compound & space group & theory & remark & result \\
\hline
CaCdP$_2$Sr & Cmc2$_1$ & r2SCAN+rVV10 & - & highest phonon frequency 327 cm-1; highest longitudinal phonon frequency at gamma 327 cm-1; mean phonon frequency 173 cm-1; Debye temperature of the mean phonon frequency 331 K; widest phonon gap 0 cm-1; zero point energy 32.1 meV/atom \\
C18H20CuN4O6 & P-1 & r2SCAN+rVV10 & - & highest phonon frequency 3212 cm-1; mean phonon frequency 1124 cm-1; Debye temperature of the mean phonon frequency 2157 K; widest phonon gap 1264 cm-1; zero point energy 209.1 meV/atom; isochoric specific heat at 298 K 0.998 J/(g K) \\
Ba(ClO$_4$)$_2$·3H$_2$O & P6$_3$/m & r²SCAN & - & highest phonon frequency 3774 cm-1; mean phonon frequency 813 cm-1; Debye temperature of the mean phonon frequency 1559 K; widest phonon gap 2037 cm-1; zero point energy 151.1 meV/atom; isochoric specific heat at 298 K 0.769 J/(g K) \\
AgKS$_2$SeZr & P2$_1$/m & r²SCAN & - & highest phonon frequency 328 cm-1; highest longitudinal phonon frequency at gamma 328 cm-1; mean phonon frequency 158 cm-1; Debye temperature of the mean phonon frequency 304 K; widest phonon gap 0 cm-1; zero point energy 29.5 meV/atom \\
AgCrF$_2$Te & P4/mmm & r²SCAN & may be too low, without LO-TO splitting & highest phonon frequency 510 cm-1 \\
Ag2GeSeS2 & Cmc21 & r²SCAN & - & highest phonon frequency 429 cm-1; highest longitudinal phonon frequency at gamma 427 cm-1; mean phonon frequency 161 cm-1; Debye temperature of the mean phonon frequency 308 K; widest phonon gap 104 cm-1; zero point energy 29.9 meV/atom \\
Al$_3$AsSe$_3$ & Cm & r2SCAN+rVV10 & - & highest phonon frequency 452 cm-1; highest longitudinal phonon frequency at gamma 449 cm-1; mean phonon frequency 220 cm-1; Debye temperature of the mean phonon frequency 422 K; widest phonon gap 61 cm-1; zero point energy 40.9 meV/atom \\
Pr2O2Te & I4/mmm & r²SCAN & - & highest phonon frequency 549 cm-1; highest longitudinal phonon frequency at gamma 532 cm-1; mean phonon frequency 231 cm-1; Debye temperature of the mean phonon frequency 444 K; widest phonon gap 108 cm-1; zero point energy 43.0 meV/atom \\